Calculated properties

Formula & Symmetry & Method & Remark & Result \\
\hline
LiBe$_2$AlGe$_4$S$_8$Cl$_8$ & Cc & r2SCAN & - & volume of the conventional unit cell (96 atoms) 2426 Å³; volume per atom 25.27 Å³ \\
Y2RuO5 & C2/c & r2SCAN & - & volume of the conventional unit cell 472.3 Å³; number of formula units Z 4 \\
Y$_2$MgTe$_4$ & P2/m & r²SCAN+rVV10 & - & volume of the conventional unit cell 223.0 Å³; number of atoms in the cell 7; volume per atom 31.86 Å³ \\
clinopyroxene LiFeSi$_2$O$_6$ & C2/c & PBEsol & not the ground state & volume of the conventional unit cell 421.3 Å³; number of atoms in the cell 40; volume per atom 10.53 Å³ \\
InGa$_2$TeSe$_2$ & P3m1 & r²SCAN+D3(BJ) & - & volume of the conventional unit cell 336.8 Å³; number of formula units Z 2; volume per atom 28.06 Å³ \\
La2Rh3Ge & R-3m & PET-OMat-S (machine-learned potential) & - & volume of the conventional unit cell (hexagonal axes, 18 atoms) 346.6 Å³ \\
Cd$_3$Br$_2$Cl$_4$ & P-1 & LDA & - & volume of the conventional unit cell (Z = 1) 212.3 Å³; volume per atom 23.59 Å³ \\
ordered Ga$_{0.125}$Al$_{0.875}$As & P-4m2 & GFN1-xTB (tight binding) & - & volume of the conventional unit cell 351.4 Å³; number of atoms in the cell 16 \\